Ir5Sn7 [I4mm] | r2SCAN meta-GGA | isochoric heat capacity (50 K): 118 J/(mol K) | isochoric heat capacity (100 K): 222 J/(mol K) | isochoric heat capacity (200 K): 276 J/(mol K) | isochoric heat capacity (298 K): 288 J/(mol K) | isochoric heat capacity (600 K): 296 J/(mol K) | isochoric heat capacity (1000 K): 299 J/(mol K)
TaNi₁₄Ga [P4/mmm] | r2SCAN meta-GGA | energy above hull: 57 meV/atom | cohesive energy: 4.86 eV/atom | states at Fermi level: 1.02 per eV per atom | unenhanced Sommerfeld coefficient: 38.4 mJ/(mol K²) | density: 10.07 g/cm³ | formation energy with spin-orbit coupling: -0.116 eV/atom
Zr₃V₃C [Fd3̄m] | r2SCAN meta-GGA | isochoric heat capacity (50 K): 38.5 J/(mol K) | isochoric heat capacity (100 K): 97.3 J/(mol K) | isochoric heat capacity (200 K): 142.1 J/(mol K) | isochoric heat capacity (298 K): 157.5 J/(mol K) | isochoric heat capacity (600 K): 170.1 J/(mol K) | isochoric heat capacity (1000 K): 172.9 J/(mol K)
V₃S₂ [I4/mmm], nanosheet, number of layers: 1 | PBEsol+DMFT | electronic heat capacity coefficient γ: 8.445 mJ/(mol K²)
ZnMnCr₄S₈ [F4̄3m] | r2SCAN meta-GGA | isochoric heat capacity (50 K): 45 J/(mol K) | isochoric heat capacity (100 K): 146 J/(mol K) | isochoric heat capacity (200 K): 266 J/(mol K) | isochoric heat capacity (298 K): 307 J/(mol K) | isochoric heat capacity (600 K): 337 J/(mol K) | isochoric heat capacity (1000 K): 344 J/(mol K)
half-Heusler LuPtSb | r2SCAN meta-GGA | vibrational entropy (50 K): 15.9 J/(mol K) | vibrational entropy (100 K): 48.0 J/(mol K) | vibrational entropy (200 K): 93.3 J/(mol K) | vibrational entropy (298 K): 121.8 J/(mol K) | vibrational entropy (600 K): 173.4 J/(mol K) | vibrational entropy (1000 K): 211.5 J/(mol K)
Y₃PbC [Pm3̄m] | PET-OMAD-S (machine-learned potential) | lowest optical phonon at the zone centre (negative if imaginary): 87.67 cm⁻¹ | mean linear thermal expansion coefficient at 300 K: 11.21 10⁻⁶/K | mean Grüneisen parameter at 300 K: 1.602 | heat capacity at constant pressure at 300 K: 116.00 J/(mol K) | entropy at 298.15 K: 174.00 J/(mol K)
Sc3Ni2Ga [P4/mmm] | PBEsol+DMFT | electronic heat capacity coefficient γ: 10.692 mJ/(mol K²)
Ti4WIn3 [P4/mmm] | PBEsol+DMFT | electronic heat capacity coefficient γ: 24.912 mJ/(mol K²)
SrCo2As2 [I4/mmm] | PBEsol+DMFT | electronic heat capacity coefficient γ: 26.835 mJ/(mol K²)
La₃RuPt [Pnma] | r2SCAN meta-GGA | energy above hull: 11 meV/atom | cohesive energy: 5.44 eV/atom | states at Fermi level: 0.69 per eV per atom | unenhanced Sommerfeld coefficient: 8.15 mJ/(mol K²) | density: 8.80 g/cm³ | formation energy with spin-orbit coupling: -0.676 eV/atom
TaNb6 [I4/mmm] | r2SCAN meta-GGA | energy above hull: 2 meV/atom | cohesive energy: 6.65 eV/atom | states at Fermi level: 1.35 per eV per atom | unenhanced Sommerfeld coefficient: 22.33 mJ/(mol K²) | density: 9.72 g/cm³ | formation energy with spin-orbit coupling: -0.001 eV/atom
MgAg₂In [Fm3̄m] | r2SCAN meta-GGA | energy above hull: 0.0 meV/atom | cohesive energy: 2.62 eV/atom | states at Fermi level: 0.20 per eV per atom | unenhanced Sommerfeld coefficient: 1.84 mJ/(mol K²) | density: 7.87 g/cm³
Au₂Zn₂Sb [I4/mmm] | r2SCAN meta-GGA | energy above hull: 104 meV/atom | cohesive energy: 2.55 eV/atom | states at Fermi level: 0.35 per eV per atom | unenhanced Sommerfeld coefficient: 4.15 mJ/(mol K²) | density: 11.42 g/cm³ | formation energy with spin-orbit coupling: -0.092 eV/atom
Rb₂AgSb [Cmcm] | r²SCAN+rVV10 | isochoric heat capacity (50 K): 68.0 J/(mol K) | isochoric heat capacity (100 K): 88.8 J/(mol K) | isochoric heat capacity (200 K): 96.8 J/(mol K) | isochoric heat capacity (298 K): 98.4 J/(mol K) | isochoric heat capacity (600 K): 99.6 J/(mol K) | isochoric heat capacity (1000 K): 99.6 J/(mol K)
CaPtAl [Pbcm] | r2SCAN meta-GGA | energy above hull: 10 meV/atom | cohesive energy: 4.81 eV/atom | states at Fermi level: 0.39 per eV per atom | unenhanced Sommerfeld coefficient: 2.73 mJ/(mol K²) | density: 6.98 g/cm³ | formation energy with spin-orbit coupling: -1.004 eV/atom
Ti₃Mn₂In [P4/mmm] | r2SCAN meta-GGA | cohesive energy: 3.99 eV/atom | states at Fermi level: 0.40 per eV per atom | unenhanced Sommerfeld coefficient: 5.58 mJ/(mol K²) | density: 6.79 g/cm³
La₆Ni₂Ir [P2₁/c] | r2SCAN meta-GGA | energy above hull: 50 meV/atom | cohesive energy: 4.77 eV/atom | states at Fermi level: 0.91 per eV per atom | unenhanced Sommerfeld coefficient: 19.26 mJ/(mol K²) | density: 6.99 g/cm³ | formation energy with spin-orbit coupling: -0.313 eV/atom
ZrNiAuAl [P3̄m1] | r2SCAN meta-GGA | energy above hull: 33 meV/atom | cohesive energy: 4.98 eV/atom | states at Fermi level: 0.47 per eV per atom | unenhanced Sommerfeld coefficient: 4.44 mJ/(mol K²) | density: 9.40 g/cm³ | formation energy with spin-orbit coupling: -0.660 eV/atom
Pd3Sn with Ag on 5 of 15 Pd sites and Sb on 2 of 5 Sn sites | r2SCAN meta-GGA (remark: it fails the test of stability) | volume change on forming from the elements: -10.8 % | heat of formation: -0.320 eV/atom | energy above competing phases: 0.077 eV/atom
Si₃PON₅ [P1] | first-order quasi-harmonic phonons in HSE06 (with r²SCAN's k-mesh correction) | mean Grüneisen parameter at 300 K by HSE06: 0.22 | thermal pressure coefficient at 300 K by HSE06: 0.42 MPa/K | Reuss bulk modulus at 300 K by HSE06: 146.7 GPa | heat capacity at constant pressure at 300 K by HSE06: 133 J/(mol K) | volume at 300 K with vibrations by HSE06: 11.63 Å³ per atom | share of the positive part of the expansion at 300 K that modes with a negative Grüneisen parameter cancel, by HSE06: 38 %
LaRhGa₃ [I4mm] | r2SCAN meta-GGA | energy above hull: 52 meV/atom | cohesive energy: 4.35 eV/atom | states at Fermi level: 0.57 per eV per atom | unenhanced Sommerfeld coefficient: 6.65 mJ/(mol K²) | density: 7.57 g/cm³
Mg₂Sc₂Ti [I4/mmm] | PBEsol+DMFT | electronic heat capacity coefficient γ: 11.185 mJ/(mol K²)
Ho₂Cu₂In [P4/mbm] | r2SCAN meta-GGA | vibrational entropy (50 K): 33.5 J/(mol K) | vibrational entropy (100 K): 91.0 J/(mol K) | vibrational entropy (200 K): 167.5 J/(mol K) | vibrational entropy (298 K): 215.5 J/(mol K) | vibrational entropy (600 K): 301.5 J/(mol K) | vibrational entropy (1000 K): 365.0 J/(mol K)